Computed values

| Crystal | Space group | Case | Functional | Remark | Result |
|---|---|---|---|---|---|
| strontium palladium oxide (Sr2Pd3O8) | R-3m | hole carriers | r2SCAN+SOC | The undoped crystal's own electrons and holes change the coefficient by 10 μV/K or more up to 10¹⁸ per cm³ at 600 K and up to 10¹⁹ at 900 K, and the second set's often at heavier doping and lower temperature too. Those values, of which some even have their sign reversed, hang on the gap, and on giving electrons and holes the same relaxation time. r2SCAN usually makes a gap too narrow. HSE06 gives these bands a gap of 2.35 eV | Seebeck coefficient at 300 K and a carrier concentration of 1e+18 cm⁻³ 628 μV K⁻¹; Seebeck coefficient at 300 K and a carrier concentration of 1e+19 cm⁻³ 430 μV K⁻¹; Seebeck coefficient at 300 K and a carrier concentration of 1e+20 cm⁻³ 237 μV K⁻¹; Seebeck coefficient at 300 K and a carrier concentration of 1e+21 cm⁻³ 79 μV K⁻¹ |
| Te2O3F2 | P-1 | electrons | HSE06+SOC | - | Seebeck coefficient at 300 K and a carrier concentration of 1e+18 cm⁻³ -561 μV K⁻¹; Seebeck coefficient at 300 K and a carrier concentration of 1e+19 cm⁻³ -364 μV K⁻¹; Seebeck coefficient at 300 K and a carrier concentration of 1e+20 cm⁻³ -184 μV K⁻¹; Seebeck coefficient at 300 K and a carrier concentration of 1e+21 cm⁻³ -65 μV K⁻¹ |
| SrSiO3 | P-1 | hole carriers | r2SCAN+SOC | - | Seebeck coefficient at 300 K and a carrier concentration of 1e+18 cm⁻³ 692 μV K⁻¹; Seebeck coefficient at 300 K and a carrier concentration of 1e+19 cm⁻³ 494 μV K⁻¹; Seebeck coefficient at 300 K and a carrier concentration of 1e+20 cm⁻³ 295 μV K⁻¹; Seebeck coefficient at 300 K and a carrier concentration of 1e+21 cm⁻³ 94 μV K⁻¹ |
| Sr3Ga3Ge2TaO14 | P321 | electrons as charge carriers | HSE06+SOC | - | Seebeck coefficient at 300 K and a carrier concentration of 1e+18 cm⁻³ -393 μV K⁻¹; Seebeck coefficient at 300 K and a carrier concentration of 1e+19 cm⁻³ -203 μV K⁻¹; Seebeck coefficient at 300 K and a carrier concentration of 1e+20 cm⁻³ -64 μV K⁻¹ |
| half-Heusler VRuSb | F-43m | electrons as charge carriers | r2SCAN+SOC | The undoped crystal's own electrons and holes change the coefficient by 10 μV/K or more up to 10¹⁹ per cm³ at 600 K and up to 10²⁰ at 900 K, and the second set's often at heavier doping and lower temperature too. Those values hang on the gap, and on giving electrons and holes the same relaxation time. HSE06 gives these bands a gap of 1.05 eV | Seebeck coefficient at 300 K and a carrier concentration of 1e+18 cm⁻³ -513 μV K⁻¹; Seebeck coefficient at 300 K and a carrier concentration of 1e+19 cm⁻³ -318 μV K⁻¹; Seebeck coefficient at 300 K and a carrier concentration of 1e+20 cm⁻³ -141 μV K⁻¹; Seebeck coefficient at 300 K and a carrier concentration of 1e+21 cm⁻³ -70 μV K⁻¹ |
| alpha-UOF4 | - | electrons as charge carriers | r2SCAN+SOC | The electrons are so heavy that they may hop rather than move in bands, which the calculation assumes | Seebeck coefficient at 300 K and a carrier concentration of 1e+18 cm⁻³ -801 μV K⁻¹; Seebeck coefficient at 300 K and a carrier concentration of 1e+19 cm⁻³ -603 μV K⁻¹; Seebeck coefficient at 300 K and a carrier concentration of 1e+20 cm⁻³ -405 μV K⁻¹; Seebeck coefficient at 300 K and a carrier concentration of 1e+21 cm⁻³ -207 μV K⁻¹ |
| Al3O3(PO4) | R3m | hole carriers | HSE06+SOC | - | Seebeck coefficient at 300 K and a carrier concentration of 1e+18 cm⁻³ 731 μV K⁻¹; Seebeck coefficient at 300 K and a carrier concentration of 1e+19 cm⁻³ 533 μV K⁻¹; Seebeck coefficient at 300 K and a carrier concentration of 1e+20 cm⁻³ 336 μV K⁻¹; Seebeck coefficient at 300 K and a carrier concentration of 1e+21 cm⁻³ 153 μV K⁻¹ |
| InOBr | Pmmn | hole carriers | r2SCAN+SOC | - | Seebeck coefficient at 300 K and a carrier concentration of 1e+18 cm⁻³ 610 μV K⁻¹; Seebeck coefficient at 300 K and a carrier concentration of 1e+19 cm⁻³ 414 μV K⁻¹; Seebeck coefficient at 300 K and a carrier concentration of 1e+20 cm⁻³ 241 μV K⁻¹; Seebeck coefficient at 300 K and a carrier concentration of 1e+21 cm⁻³ 123 μV K⁻¹ |